* La6RuIrPt2 (R3): r²SCAN unit cell volume (hexagonal axes, 30 atoms) 921.3 Å³, volume per atom 30.71 Å³
* TiS2 (P-3m1): LDA cell volume V (3 atoms) 52.03 Å³
* Ta₄CN (C2/m): MACE-MPA-0 (machine-learned potential) unit cell volume 162.8 Å³, number of atoms in the cell 12
* VNi14Pt (P4/mmm): r²SCAN unit-cell volume 175.7 Å³, number of formula units Z 1, volume per atom 10.98 Å³